Calculated properties

At the PBEsol, harmonic, at constant volume level, wurtzite MgSe (space group P63mc, hexagonal) shows a harmonic lattice specific heat at 298 K computed with the PBEsol functional of 46.0 J/(mol K). Experimentally, MgSe (rock salt, Fm-3m) has a heat capacity of 47.98 J/(mol K) (298 K).
According to PBEsol, harmonic, at constant volume, Co2TaB2 (space group I4/mmm, tetragonal) has a harmonic lattice specific heat at 298 K computed with the PBEsol functional of 95.0 J/(mol K).
According to PBEsol, harmonic, at constant volume, AuPt3B (space group P-62m, hexagonal) (element: Pt) has a harmonic lattice specific heat at 298 K computed with the PBEsol functional of 113.0 J/(mol K).
At the PBEsol, harmonic, at constant volume level, Al4CoCeSi2 (space group P4/mmm, tetragonal) shows a harmonic lattice specific heat at 298 K computed with the PBEsol functional of 174.4 J/(mol K).
According to PBEsol, harmonic, at constant volume, IrGe (space group Pnma, orthorhombic) (element: Ge) has a harmonic lattice specific heat at 298 K computed with the PBEsol functional of 47.2 J/(mol K).
At the PBEsol, harmonic, at constant volume level, Ni5MnAs (space group P4/mmm, tetragonal) shows a harmonic lattice specific heat at 298 K computed with the PBEsol functional of 160.3 J/(mol K).
At the PBEsol, harmonic, at constant volume level, Ni2CaO4 (space group Pnma, orthorhombic) shows a harmonic lattice specific heat at 298 K computed with the PBEsol functional of 137.9 J/(mol K).
At the PBEsol, harmonic, at constant volume level, TlScS2 (space group P63/mmc) shows a harmonic lattice specific heat at 298 K computed with the PBEsol functional of 93.2 J/(mol K).
According to PBEsol, harmonic, at constant volume, ThC (space group P-3m1, trigonal) has a harmonic lattice specific heat at 298 K computed with the PBEsol functional of 44.8 J/(mol K). Experiment gives ThC (rock-salt, Fm-3m) a heat capacity of 44 J/(mol K) (298 K).